Computed values

Task: estimate the r2SCAN meta-GGA result for NaCr3Se3 (space group P63/m).
Answer: electrons per atom (filled shells, Cr 3d) 4.9, band centre from the valence band top (filled shells, Cr 3d) -1.68 eV, electrons per atom (filled shells, Se 4p) 4.8 and band centre from the valence band top (filled shells, Se 4p) -3.23 eV

Task: estimate the r2SCAN meta-GGA result for tetragonal MnPt5Ag2 (space group #139).
Answer: electrons per atom (filled shells, Mn 3d) 5.5, band centre from the Fermi level (filled shells, Mn 3d) -2.89 eV, electrons per atom (filled shells, Pt 5d) 9.1, band centre from the Fermi level (filled shells, Pt 5d) -3.13 eV, electrons per atom (filled shells, Ag 4d) 9.8 and band centre from the Fermi level (filled shells, Ag 4d) -4.47 eV